First-principles data

Within DFT-r2SCAN, PtInTeO6 in P42nm is found to have a colour CIELAB (L*) of 49, a colour CIELAB (a*) of 3, a colour CIELAB (b*) of -2 and a colour CIELAB (C*) of 4.
Within DFT-r2SCAN, HfCu2Zn3 in P6/mmm is found to have a colour CIELAB (L*) of 79, a colour CIELAB (a*) of -1, a colour CIELAB (b*) of 11 and a colour CIELAB (C*) of 11.
Within DFT-r2SCAN, Pd2PbBi in Cm is found to have a colour CIELAB (L*) of 84, a colour CIELAB (a*) of 0.00, a colour CIELAB (b*) of 2 and a colour CIELAB (C*) of 2.
Within DFT-r2SCAN, Co5Ga3 in Cmmm is found to have a colour CIELAB (L*) of 76, a colour CIELAB (a*) of 2, a colour CIELAB (b*) of 5 and a colour CIELAB (C*) of 6.
Within DFT-r2SCAN, Sc4RuCu3 in P4/mmm is found to have a colour CIELAB (L*) of 72, a colour CIELAB (a*) of -3, a colour CIELAB (b*) of 8 and a colour CIELAB (C*) of 8.
Within DFT-r2SCAN, CaScPd2Ga2 in P-3m1 is found to have a colour CIELAB (L*) of 78, a colour CIELAB (a*) of 9, a colour CIELAB (b*) of 6 and a colour CIELAB (C*) of 11.
Within DFT-r2SCAN, stibiopalladinite (Pd5Sb2) is found to have a colour CIELAB (L*) of 79, a colour CIELAB (a*) of 2, a colour CIELAB (b*) of 7 and a colour CIELAB (C*) of 7.
Within DFT-r2SCAN, TiPtAuAl in F-43m is found to have a colour CIELAB (L*) of 71, a colour CIELAB (a*) of -1, a colour CIELAB (b*) of 0.00 and a colour CIELAB (C*) of 1.
Nb2PdSn in Immm was studied in DFT-r2SCAN, where its colour CIELAB (L*) equals 78, its colour CIELAB (a*) equals 2, its colour CIELAB (b*) equals -3 and its colour CIELAB (C*) equals 4.
Within DFT-r2SCAN, Pt7InGe2 in I4/mmm is found to have a colour CIELAB (L*) of 82, a colour CIELAB (a*) of 0.00, a colour CIELAB (b*) of 2 and a colour CIELAB (C*) of 2.
Within DFT-r2SCAN, YMgNiPd in F-43m is found to have a colour CIELAB (L*) of 81, a colour CIELAB (a*) of 4, a colour CIELAB (b*) of 7 and a colour CIELAB (C*) of 8.
Within DFT-r2SCAN, PdIn5 in Pmma is found to have a colour CIELAB (L*) of 92, a colour CIELAB (a*) of 0.00, a colour CIELAB (b*) of 0.00 and a colour CIELAB (C*) of 0.00.
Within DFT-r2SCAN, SrRh5As2 in Immm is found to have a colour CIELAB (L*) of 80, a colour CIELAB (a*) of -1, a colour CIELAB (b*) of 3 and a colour CIELAB (C*) of 3.
CaPdZnSi2 in I-4m2 was studied in DFT-r2SCAN, where its colour CIELAB (L*) equals 68, its colour CIELAB (a*) equals 0.00, its colour CIELAB (b*) equals -5 and its colour CIELAB (C*) equals 5.
Within DFT-r2SCAN, TaV5W6 in Immm is found to have a colour CIELAB (L*) of 79, a colour CIELAB (a*) of 0.00, a colour CIELAB (b*) of 1 and a colour CIELAB (C*) of 1.
Within DFT-r2SCAN, CaRhPtSi2 in I-4m2 is found to have a colour CIELAB (L*) of 76, a colour CIELAB (a*) of 4, a colour CIELAB (b*) of 12 and a colour CIELAB (C*) of 12.